formula	space group	system	functional	remark	result
PtSr	P6_3/mmc, no. 194	-	HSE06 with spin-orbit coupling	-	band gap by HSE06 with spin-orbit coupling 0.00 eV; inversion energy by HSE06 (negative if inverted) -1.84 eV; topological band gap by HSE06 0.00 eV
K3DySi2O7	P63/mcm	at 300 K	r²SCAN	-	lattice thermal conductivity 1.2 W/(m K); isotopically pure lattice thermal conductivity 1.2 W/(m K); lattice thermal conductivity in 100 nm grains 1.1 W/(m K); lattice thermal diffusivity 0.60 mm²/s; isochoric heat capacity 2.00 MJ/(m³ K); heat capacity weighted anharmonic linewidth percent of frequency 4.3
Ga2MgSiAs4	I-42m, no. 121	at a temperature of 300 K	r²SCAN	-	lattice thermal conductivity (a) 21 W/(m K); lattice thermal conductivity (b) 21 W/(m K); lattice thermal conductivity (c) 21 W/(m K)
1T-PtS2	P-3m1	+3.38% shear strain between [1-100] and [0001]	rVV10	-	lowest optical phonon at the zone centre (negative if imaginary) 273.2 cm⁻¹
Al3Ni6V	P2_1/m, no. 11	-	r²SCAN	-	volume 11.5 Å³/atom
ordered AlTe0.5S0.5	R3m, no. 160	-	LDA	doubtful: it includes the strain energy of another functional's geometry	formation energy -0.40 eV/atom
In3Cu2NiZr2Hf	Amm2, no. 38	-	r²SCAN	-	quadrupole coupling size (Zr) 26.0 MHz; highest NQR line (Zr) 7.54 MHz; field gradient Vzz (Ni) -2.99 ×10²¹ V/m²; field gradient's asymmetry (Ni) 0.07; quadrupole coupling size (Ni) 11.7 MHz; highest NQR line (Ni) 5.85 MHz
CsCl-type HgLa	-	-	r²SCAN	-	elastic constant (C11) 71.3 GPa; elastic constant (C12) 48.1 GPa; elastic constant (C44) 23.0 GPa
Au4Ag2Sb	I4/mmm, no. 139	-	r²SCAN	-	states at the Fermi level per eV per atom of its element (Ag 4d) 0.043; states at the Fermi level per eV per atom of its element (Au 5d) 0.096; states at the Fermi level per eV per atom of its element (Sb 5s) 0.023; states at the Fermi level per eV per atom of its element (Sb 5p) 0.60
ordered Al0.5Ga0.5P0.25As0.75	Pmm2, no. 25	-	PET-OMAD-S (machine-learned potential)	-	lowest optical phonon at the zone centre (negative if imaginary) 63.16 cm⁻¹
AlSH	P1, no. 1	-	HSE06+D3(BJ)	doubtful: it includes the strain energy of another functional's geometry	formation energy -0.67 eV/atom
PtLa2O4	Cmce, no. 64	element: O, site: O2	the Bethe-Salpeter equation for an X-ray absorption spectrum (on r²SCAN's bands)	at one of O's 2 sites	cross-section at the first peak of the O K edge by the Bethe-Salpeter equation 1.49 Mb
Ba2MgB2S6	R-3m	-	r²SCAN	-	energy above hull 73 meV/atom; cohesive energy 4.70 eV/atom; density 3.43 g/cm³
a-In2O3-HfO2-ZrO2 (33.3 mol% In2O3 and 32 mol% ZrO2, balance HfO2)	-	-	r²SCAN+rVV10	a learned potential made the glass	harmonic heat capacity (500 K) 0.404 J/(g K); harmonic heat capacity (600 K) 0.416 J/(g K)
KScGeBr3Cl3	P1	-	PET-MAD-S 1.6 (machine-learned potential)	-	formation energy -1.78 eV/atom
ordered Zr0.5Ti1.5Se3	R-3, no. 148	-	r²SCAN	-	elastic constant (C15) 2.7 GPa
AlGa2Pt4Y	R-3m, no. 166	-	r²SCAN	-	field gradient Vzz (Al) -0.21 ×10²¹ V/m²; field gradient's asymmetry (Al) 0.00; quadrupole coupling size (Al) 0.730 MHz; highest NQR line (Al) 0.219 MHz
anatase TiO2	-	N substituting for O adjacent to a H interstitial defect (N_O–H_i)	HSE06	-	binding energy (positive if they attract) (N_O(-1) + H_i(+1) → N_O–H_i(0)) 0.54 eV
SnAu4Ag2	Cmmm, no. 65	-	r²SCAN	-	colour CIELAB (L*) 89; colour CIELAB (a*) -1; colour CIELAB (b*) 9; colour CIELAB (C*) 9
SAt	P-1, no. 2	-	LDA	doubtful: it relaxed to a cell whose proportions differ from the given one's by over 8%	volume 35.6 Å³/atom
IrIn2Na2O6	C2/m, no. 12	-	HSE06	-	computed least direct gap 1.50 eV
TiMg6O8	Fm-3m, no. 225	Mg-on-Ti antisite defect (Mg_Ti), under the most favorable growth conditions for the defect	r²SCAN with HSE06 band edges	further charges may be stable	formation energy with Fermi level at valence band top (charge -1) 4.55 eV; formation energy with Fermi level at valence band top (charge -2) 6.90 eV
Ag3Rb4Cl10	I4/mmm, no. 139	-	r²SCAN+rVV10	-	elastic constant (C11) 58.2 GPa; elastic constant (C12) 21.3 GPa; elastic constant (C13) 21.4 GPa; elastic constant (C33) 56.5 GPa; elastic constant (C44) 7.6 GPa; elastic constant (C66) 11.8 GPa
AuCs2Cl5	I4mm, no. 107	-	r²SCAN+rVV10	-	mean Bader charge (Cs) 0.88 e; mean Bader charge (Au) 0.79 e; mean Bader charge (Cl) -0.51 e